According to PBE, ScNi3Zn2 (P6/mmm, no. 191) has a unit cell volume (18 atoms) of 254.9 Å³. At the r²SCAN level, Si3B10C (Cm) shows a unit cell volume (28 atoms) of 269.1 Å³. According to PBEsol, Y2Si (Cmcm) has a unit cell volume of 298.3 Å³, a number of formula units Z of 4 and a volume per atom of 24.86 Å³. According to PBE+U, NiBi2VO6 (R3, no. 146) has a unit cell volume (hexagonal axes, Z = 3) of 377.7 Å³. According to PBE, LaPd5 (P6/mmm) has a unit cell volume (Z = 1) of 113.2 Å³. At the HSE06 level, hexagonal InGaO3 (P63/mmc) shows a unit cell volume (Z = 2) of 114.8 Å³. According to PBEsol, Zr3C2 (P-3m1, no. 164) has a unit cell volume of 76.40 Å³ and a number of atoms in the cell of 5. At the PBEsol level, RuRh2Ag (P3m1, no. 156) shows a unit cell volume (Z = 1) of 56.99 Å³.